First-principles data

| compound | symmetry | system | functional | remark | result |
|---|---|---|---|---|---|
| Ba3Lu4O9 | R32 | O vacancy | hybrid DFT (HSE06) | further charges may be stable; The perfect crystal gains by a distortion that a defect or a carrier set off in another calculation, so it is probably unstable at 0 K, and these numbers are for the undistorted form; From another starting structure this defect rearranged the whole cell, so a lower form exists, its energies are upper limits, and its levels may be wrong | (+1/+2) charge transition level above the VBM 2.95 eV; (+1/+2) charge transition level below the CBM 1.75 eV; (0/+1) charge transition level above the VBM 3.88 eV; (0/+1) charge transition level below the CBM 0.82 eV |
| C5H6LiN3O3 | P21/c | - | r²SCAN+rVV10 | - | O–H nearest-neighbor distance 0.97 Å; N–H nearest-neighbor distance 1.01 Å; C–H nearest-neighbor distance 1.08 Å; C–O nearest-neighbor distance 1.26 Å; C–N nearest-neighbor distance 1.33 Å; Li–O nearest-neighbor distance 1.98 Å |
| intermetallic WRu₂Ni | P4/mmm | - | optB86b-vdW | without LO-TO splitting | top zone-centre optical mode 231 cm⁻¹ |
| intermetallic HfTiIr | Imma | - | PBEsol+DMFT | - | largest screened d-shell local moment in the paramagnetic phase 0.120 Bohr magnetons; largest unscreened (instantaneous) d-shell local moment 1.596 Bohr magnetons; QP mass enhancement 1.078 |
| β-CrPO4 | Cmcm | temperature: 300, mass of: Cr, mass: 69.7 | Boltzmann equation in the hybrid HSE06, with Cr's mass set to 69.7 | without scattering by spins | HSE06 phonon thermal conductivity in the b direction at 300 K from Boltzmann transport theory with one element's mass artificially altered 26.55 W/m·K; c-axis κL at 300 K (HSE06, phonon BTE, one element's mass modified) 24.78 W/m·K |
| PbZrF6 | Cmme | (110) surface, 15.6 Å film | vdW-DF3-opt1 | doubtful: it includes the strain energy of another functional's geometry | surface energy per unit area 0.49 J/m² |
| AgPuO4 | C2/m | - | r²SCAN+U | - | magnetic moment per atom 0.00 μB per atom |
| inverse spinel Mg₂SnO₄ | Imma | - | DFT-PBEsol | without LO-TO splitting | top zone-centre optical mode 633 cm⁻¹ |